HSE06 run on Cd₂Rb₂SeTe₂ (space group C2/m, monoclinic) finished: calculated VBM–CBM gap = 2.2 eV
r²SCAN run on Ga₂In₂PSb₃ (space group R-3m, rhombohedral) finished: calculated VBM–CBM gap = 0.0 eV
LDA run on Ge₃Si₂Sn₃ (space group Cm, monoclinic) finished: calculated VBM–CBM gap = 0.0 eV
r²SCAN run on GdLiOS (space group P4/nmm, tetragonal) finished: calculated VBM–CBM gap = 3.5 eV
HSE12 run on CuIn (space group Pmma, orthorhombic) finished: calculated VBM–CBM gap = 0.0 eV
HSE06 run on N₂OTiZr (space group Fmm2, orthorhombic) finished: calculated VBM–CBM gap = 2.1 eV
HSE06 run on ClGaHg (space group P-1, triclinic) finished: calculated VBM–CBM gap = 0.0 eV
HSE06 run on barium manganate(V) (Ba₃Mn₂O₈) (space group R-3m, rhombohedral) finished: calculated VBM–CBM gap = 3.5 eV
HSE06 run on CoCuTe₆ (space group R-3, rhombohedral) finished: calculated VBM–CBM gap = 0.0 eV
HSE06 run on Cu₂MnPt (space group P4/mmm, tetragonal), under 10 GPa finished: calculated VBM–CBM gap = 0.0 eV
optB88-vdW run on Ir₂SSe₅Zr (space group Cm, monoclinic) finished: calculated VBM–CBM gap = 0.0 eV
HSE06 run on BiCsO₂ (space group C2/c, monoclinic) finished: calculated VBM–CBM gap = 3.4 eV